First-principles data

formula & symmetry & theory & elastic tensor component C$_{33}$ [GPa] & elastic tensor component C$_{44}$ [GPa] & elastic tensor component C$_{66}$ [GPa] & experiment \\
\hline
NdB6 & Pm-3m & MS2 & 497 & 68.7 & 68.7 & C44 59 GPa (single crystal, 200 K, ultrasonic) \\